Computed values

compound, symmetry, method, spectral width of the indefinite-permittivity range [eV], interband ε2 averaged over 800–2500 nm
CuZn2MnS4, I-42m, r2SCAN meta-GGA, 0.00, 4.6
InSbS₂, R-3m, r2SCAN+rVV10, 1.05, 0.73